Simulation summary

## PdSnF8 (P-1)
HSE06 hybrid DFT results
calculated E_gap: 3.5 eV

## MoCrMnGa (No. 216)
r2SCAN+SOC results
orbital moment of Mo for a-axis magnetisation: -0.007 μ_B
orbital moment of Cr for a-axis magnetisation: -0.027 μ_B
orbital moment of Mn for a-axis magnetisation: 0.003 μ_B